{"formula": "Sr2PtRuO6", "sg": "C2/m", "xc": "DFT-r2SCAN", "magnetic moment [μB per atom]": 0.00}
{"formula": "NaLa2BiSeS", "sg": "R3m", "xc": "rev-vdW-DF2", "magnetic moment [μB per atom]": 0.00}
{"formula": "CsCu2AsO4", "sg": "I-42d", "xc": "r2SCAN+U", "magnetic moment [μB per atom]": 0.00}
{"formula": "LiCoGe", "sg": "P4/nmm", "xc": "DFT-r2SCAN", "magnetic moment [μB per atom]": 0.00}
{"formula": "dimolybdenum pentoxide", "sg": "I-4", "xc": "DFT-r2SCAN", "remark": "the magnetic order is undecided", "magnetic moment [μB per atom]": 0.03}
{"formula": "Nb5Fe", "sg": "P4/mmm", "case": "+0.8% biaxial strain in the (001) plane", "xc": "DFT-r2SCAN", "magnetic moment [μB per atom]": 0.11}
{"formula": "Ba24MnSi7O40", "sg": "I-4m2", "xc": "r2SCAN0", "remark": "the magnetic order is undecided", "magnetic moment [μB per atom]": 0.04}
{"formula": "V5Mn4Ga", "sg": "P4/mmm", "xc": "DFT-r2SCAN", "magnetic moment [μB per atom]": 0.00}
{"formula": "ScMg", "sg": "P4/nmm", "xc": "DFT-r2SCAN", "magnetic moment [μB per atom]": 0.24}
{"formula": "Fe3Pd3Mn2", "sg": "Pmmm", "case": "+1.6% biaxial strain in the (001) plane", "xc": "DFT-PBEsol", "remark": "not the ground state", "magnetic moment [μB per atom]": 2.09}
{"formula": "(1 0 0) CoMnS3 surface", "sg": "P2_1/m", "case": "11.3 Å film", "xc": "DFT-PBEsol", "magnetic moment [μB per atom]": 0.49}
{"formula": "CdSn2As2", "sg": "R-3m", "xc": "r2SCAN+rVV10", "magnetic moment [μB per atom]": 0.00}
{"formula": "Ni2N", "sg": "P4/mmm", "xc": "DFT-r2SCAN", "magnetic moment [μB per atom]": 0.00}
{"formula": "Ti2Pt6B", "sg": "Fm-3m", "xc": "DFT-PBEsol", "magnetic moment [μB per atom]": 0.28}
{"formula": "Nb6FeNi", "sg": "Pm-3", "xc": "DFT-r2SCAN", "magnetic moment [μB per atom]": 0.00}
{"formula": "CrNiIrPt", "sg": "Pmmm", "xc": "PBEsol+SOC", "magnetic moment [μB per atom]": 0.43}